First-principles data

Sc2CuZn in P4/mmm
functional: r²SCAN
width of the hyperbolic frequency range: 0.00 eV
mean imaginary dielectric constant ε₂ due to interband transitions at wavelengths of 800 to 2500 nm: 14

1T-HfS2 in P-3m1, No. 164
functional: rev-vdW-DF2
remark: doubtful: two programs disagree under rev-vdW-DF2
lattice contribution to the c-axis thermal conductivity at 300 K: 3.242 W/(m·K)

GaCrNb6 in Pm-3, No. 200
functional: r²SCAN
E_form: -0.11 eV atom⁻¹

SnSrN2 in I-42d, No. 122
functional: PBEsol
remark: doubtful
orientationally averaged electronic relative permittivity ε_r,∞: 6.568
long-wavelength refractive index n_∞ averaged over polarisation directions: 2.563

NaVF4 in P21/c
functional: r2SCAN + spin-orbit coupling
orbital moment μ_L of V for b-axis magnetisation: -0.041 μ_B

SiGe covered by a-B0.6Al0.4O1.5
functional: r²SCAN
remark: a learned potential made the glass; this method failed its lab check
density ρ of the insulating film: 2.106 g/cm3
insulator ε_∞: 2.210

Sn3Co2Mn in Cmmm, No. 65
functional: r²SCAN
Bader volume averaged over Mn sites: 12.2 Å³
Bader volume averaged over Co sites: 13.7 Å³
Bader volume averaged over Sn sites: 22.6 Å³

SnGa4O8 in C2/m, No. 12
functional: r²SCAN
rate of change of the top mode's frequency with pressure: 5.4 cm-1/GPa
Gruneisen parameter of the highest phonon mode: 1.09
γ_min for phonon modes with ω ≥ 50 cm-1: -0.81
K: 157 GPa

PtRh2Y4 in R-3m, No. 166
functional: r²SCAN
bulk modulus: 93 GPa

Mg4AuGa in P4/mmm
functional: r²SCAN
E_form: -0.27 eV atom⁻¹

Al4PBiSb2 in P-4m2, No. 115
functional: HSE06
conduction-band effective mass: 0.15 m_e

Ni3Mn in Cmmm, No. 65
functional: r²SCAN
E_form: -0.11 eV atom⁻¹